{"compound": "MnPd7(110)", "space_group": "Cmmm", "system": "top layer half a plane of Pd, then Pd, Pd, Pd and Mn", "method": "r2SCAN meta-GGA", "E_surf [J/m^2]": 1.83}
{"compound": "K2HgSnS4", "space_group": "C2", "method": "r²SCAN + SOC", "spin splitting of the valence band [meV]": 0.00, "linear-in-k valence-band spin-splitting parameter [eV Å]": 0.06, "SOC-induced conduction-band spin splitting [meV]": 0.00}
{"compound": "gamma-Si3N4", "system": "point defect Ti_Si, Wyckoff position 8a (0.12, 0.12, 0.12)", "method": "r²SCAN with HSE06 band edges", "(-/0) defect level above the top of the valence band [eV]": 4.32, "(-/0) defect level below the bottom of the conduction band [eV]": 0.43}
{"compound": "Ag2Cu3F10", "space_group": "C2/m", "method": "r2SCAN meta-GGA", "remark": "metallic, and in good metals electrons carry most of the heat", "lower limit of lattice thermal conductivity [W m⁻¹ K⁻¹]": 0.80}
{"compound": "MoIr2Zn", "space_group": "P4/mmm", "method": "r2SCAN meta-GGA", "bare plasma frequency ωpl [eV]": 6.82, "rms Fermi velocity ⟨v_F²⟩^(1/2) [×10⁵ m/s]": 7.22, "ρλ [×10⁻¹⁶ Ω m²]": 8.09, "lowest plasma frequency ωp [eV]": 6.23, "maximum plasma frequency [eV]": 7.09, "resistivity scaling figure of merit ρλ for the best axis [×10⁻¹⁶ Ω m²]": 7.49}
{"compound": "Ga8BiAs7", "space_group": "F-43m", "method": "r2SCAN meta-GGA", "remark": "may be too low, without LO-TO splitting", "max. phonon frequency [cm⁻¹]": 269}
{"compound": "Mg6ZnSn", "space_group": "P4/mmm", "method": "r2SCAN meta-GGA", "reflectance at 450 nm [%]": 77, "reflectance at 550 nm [%]": 78, "reflectance at 633 nm [%]": 77, "reflectance at 650 nm [%]": 79}
{"compound": "AuZn(100) [Pm-3m] grown on In6WO12(12-3-1) [R-3]", "method": "r²SCAN+rVV10", "minimum distance across the interface d_min [Å]": 1.93, "interfacial dipole energy [eV]": -0.0386}